Computed values

## Ba3Zr3O6(BO3)2 (P-62m)
DFT (r2SCAN) results
net moment per formula unit: 0.00 μB

## RbNaNp2Br8 (P-1)
r2SCAN+rVV10 results
net magnetic moment: 8.00 μB per formula unit

## MnFePtNi (Pmmm)
r2SCAN+rVV10 results
total magnetic moment: 0.00 μB/formula unit

## CsCuO2 (C2/c)
r2SCAN+U results
net magnetic moment: 0.00 μB per formula unit

## AcMg3N3 (P63/mmc)
DFT (r2SCAN) results
net magnetic moment per f.u.: 0.00 Bohr magnetons

## La2CoZrO6 (P4/mmm)
TPSS results
remark: another spin order may be lower
magnetic moment: 0.94 μB per formula unit

## InSb-I
DFT (r2SCAN) results
total magnetic moment: 0.00 μB/formula unit

## MnFe4Pt15 (P4/mmm)
DFT (r2SCAN) results
total magnetic moment: 0.00 μB/formula unit

## CrMnPSb (P3m1)
DFT-PBE results
remark: another spin order may be lower
total magnetic moment per formula unit: 4.95 μB

## CrMoFe (Cmmm)
SCAN+rVV10 results
remark: doubtful; another spin order may be lower
net magnetic moment: 1.85 μB/formula unit

## Zn4TeSe3 (R3m)
r2SCAN+rVV10 results
net magnetic moment per f.u.: 0.00 Bohr magnetons

## CaZr2N3 (Immm)
DFT (r2SCAN) results
total magnetic moment: 0.00 μB per formula unit

## Ni2TiAl (Fm-3m)
DFT-PBE results
magnetic moment: 0.00 μB per formula unit

## Y2MnZn4Ga3 (P-4m2)
DFT (LDA) results
remark: another spin order may be lower
magnetic moment: 3.26 μB/formula unit

## HfMn (Pm-3m)
DFT-PBE results
net magnetic moment: 0.71 μB per formula unit

## HfPtVS6 (P-31c)
r2SCAN+D3(BJ) results
remark: another spin order may be lower
magnetic moment: 1.00 μB per formula unit

## BaCuScSe3 (Cmcm)
vdW-DF3-opt2 results
net magnetic moment: 0.00 μB/formula unit

## BaRuO4 (P21/c)
DFT (r2SCAN) results
total magnetic moment: 0.00 μB per formula unit

## Ca3Cd2O4(OH)F (R-3m)
HSE06+D3 results
magnetic moment: 0.00 μB per formula unit

## Na2PtCrF7 (Cc)
DFT (r2SCAN) results
remark: another spin order may be lower
net magnetic moment: 2.01 μB per formula unit

## CoAlO3 (R-3)
r2SCANh results
net magnetic moment: 0.00 μB per formula unit

## VZr2Se3S3 (P1)
HSE12s results
remark: another spin order may be lower
net magnetic moment: 1.00 μB/formula unit

## Cs2NiPu3O12 (P-1)
r2SCAN+U results
magnetic moment: 6.00 μB per formula unit

## Si2O3(OH)2 (Ccc2)
r2SCAN+rVV10 results
magnetic moment: 0.00 μB/formula unit

## NbMnB (P-62m)
DFT (r2SCAN) results
total magnetic moment: 0.00 μB/formula unit

## CuGaCl4 (P-42c)
DFT (r2SCAN) results
total spin moment: 0.00 μB per formula unit

## CoAg6 (R-3m)
DFT-PBEsol results
remark: another spin order may be lower
total spin moment: 1.66 μB per formula unit

## 211 MAX phase Nb2AlC
DFT (r2SCAN) results
magnetic moment: 0.00 μB/formula unit

## InNiHfF7 (Cmcm)
PBE+U results
remark: another spin order may be lower
magnetic moment per formula unit: 2.0 μB

## TiTa2Te6 (C2/m)
r2SCAN+rVV10 results
magnetic moment per formula unit: 0.00 μB

## NaGe2N3 (Cmc21)
DFT (r2SCAN) results
magnetic moment per formula unit: 0.00 μB

## perovskite KNiF3 (Pm-3m)
r2SCAN+U results
total magnetic moment: 0.00 μB per formula unit